| Compound | Space group | Functional | Remark | Result |
|---|---|---|---|---|
| SrYAgTe3 | No. 63 | r2SCAN+rVV10 | - | C44 1.6 GPa; C55 22.7 GPa; C66 31.7 GPa |
| Sc3Se2 | No. 62 | r²SCAN | - | C11 166 GPa; C12 53.7 GPa; C13 53.9 GPa; C22 163 GPa; C23 56.9 GPa; C33 145 GPa |
| RhUS3 | No. 62 | r²SCAN | - | C11 198 GPa; C12 76.4 GPa; C13 88.3 GPa; C22 177 GPa; C23 63.2 GPa; C33 131 GPa |
| Sc3RhSi3 | C2/m | r²SCAN | - | C44 91.1 GPa; C55 66.4 GPa; C66 85.1 GPa; C15 0.1 GPa; C25 0.9 GPa; C35 6.1 GPa |
| LaPdPt2Ga2 | No. 164 | r²SCAN | - | C11 215 GPa; C12 115 GPa; C13 93.0 GPa; C33 145 GPa; C44 35.2 GPa; C14 13.9 GPa |
| SrCa3V4O12 | No. 6 | r2SCAN+U | - | C44 93.0 GPa; C55 116 GPa; C66 110 GPa; C15 0.4 GPa; C25 -0.2 GPa; C35 1.2 GPa |
| HfGa | No. 141 | r²SCAN | - | C11 219 GPa; C12 96.7 GPa; C13 71.1 GPa; C33 291 GPa; C44 73.4 GPa; C66 146 GPa |
| SrGe7P12 | No. 148 | r²SCAN | - | C15 -7.3 GPa |
| CaGd4O7 | No. 2 | r²SCAN | - | C45 -0.1 GPa; C46 -0.4 GPa; C56 -9.8 GPa |
| ZrIr7 | No. 225 | r²SCAN | - | C11 532 GPa; C12 228 GPa; C44 249 GPa |
| wurtz-stannite Ag2MnSnS4 | - | r²SCAN | - | C44 12.2 GPa; C55 11.8 GPa; C66 11.4 GPa |
| Bi3O2(PO4)2 | No. 2 | r²SCAN | - | C11 114 GPa; C12 44.0 GPa; C13 41.4 GPa; C22 99.8 GPa; C23 47.3 GPa; C33 174 GPa |
| Ti4Cu2In5 | No. 10 | r²SCAN | - | C44 68.1 GPa; C55 54.5 GPa; C66 76.5 GPa; C15 -15.5 GPa; C25 -0.5 GPa; C35 3.8 GPa |
| SrTiVO5 | No. 15 | r2SCAN+U | elastically unstable | C11 174 GPa; C12 74.8 GPa; C13 61.0 GPa; C22 283 GPa; C23 85.9 GPa; C33 240 GPa |
| MnNbVSe4 | No. 8 | r²SCAN | - | C46 1.4 GPa |
| Y2Pt4ZnGe3 | No. 115 | r²SCAN | elastically unstable | C11 187 GPa; C12 96.1 GPa; C13 140 GPa; C33 200 GPa; C44 43.4 GPa; C66 -3.0 GPa |